Formula & Space group & Case & Method & Result \\
\hline
h-boron nitride & P6_3/mmc, hexagonal & nearest-neighbor Al(B)–B(N) pair & r2SCAN & association energy (> 0 is attractive) for (Al(B)–B(N)) (q = 0) from Al(B) (q = 0) + B(N) (q = 0) 0.87 eV; association energy (> 0 is attractive) for (Al(B)–B(N)) (q = -1) from Al(B) (q = 0) + B(N) (q = -1) 0.65 eV; association energy (> 0 is attractive) for (Al(B)–B(N)) (q = -2) from Al(B) (q = 0) + B(N) (q = -2) 0.54 eV \\
CuAu-type InGaAs2 & - & nearest-neighbor Te(As)–H(i) pair, alloy in an ordered configuration & HSE06 & association energy (> 0 is attractive) for E_F at the VBM -0.38 eV \\